Computed values

When Zr4CoAu (P4/mcc) is calculated with DFT-r2SCAN, the cell volume (Z = 2) is 237.7 Å³.
When In4Ga3As7 (R3m, No. 160) is calculated with DFT-r2SCAN, the cell volume (hexagonal axes) is 1093 Å³ and the number of formula units Z is 3.
When MgZn2In (P4/mmm, No. 123) is calculated with DFT-r2SCAN, the cell volume is 73.40 Å³ and the number of atoms in the cell is 4.
When AgHg2BSe4 (I-4, No. 82) is calculated with DFT (LDA), the cell volume (16 atoms) is 364.6 Å³.
When WV3C4 (Pmm2) is calculated with AM05, the cell volume is 75.05 Å³ and the number of formula units Z is 1.
When Ni4SiGe3 (Pm) is calculated with DFT-PBEsol, the cell volume is 102.4 Å³ and the number of atoms in the cell is 8.
When ZrNb5C5 (C2/m, No. 12) is calculated with DFT-PBEsol, the cell volume (22 atoms) is 267.5 Å³ and the volume per atom is 12.16 Å³.
We ran DFT-HSE06 on VIrGe (F-43m, No. 216) and found that its cell volume (12 atoms) is 193.2 Å³.
When cubic perovskite CsHgF3 is calculated with PET-OMat-S (machine-learned potential), the cell volume is 102.0 Å³ and the number of atoms in the cell is 5.
When B20 NiSi (P213, No. 198) is calculated with DFT-PBEsol, the cell volume is 89.29 Å³ and the number of atoms in the cell is 8.
We ran DFT-PBE on AlB2-type LuB2 and found that its cell volume is 33.48 Å³, its number of formula units Z is 1 and its volume per atom is 11.16 Å³.
We ran DFT-PBEsol on ZnScGaSe2STe (P1, No. 1) and found that its cell volume (Z = 1) is 184.5 Å³.
When KInP2S7 (C2) is calculated with DFT-r2SCAN, the cell volume (Z = 2) is 562.0 Å³ and the volume per atom is 25.54 Å³.
We ran DFT-PBEsol on Ti2Ir (I4/mmm, No. 139) and found that its cell volume (Z = 2) is 89.26 Å³.
When SrCaPd4 (F-43m, No. 216) is calculated with DFT-r2SCAN, the cell volume is 468.5 Å³, the number of formula units Z is 4 and the volume per atom is 19.52 Å³.
When Ag2SiTe3 (Cmc21, No. 36) is calculated with r2SCAN+rVV10, the cell volume is 717.4 Å³ and the number of formula units Z is 4.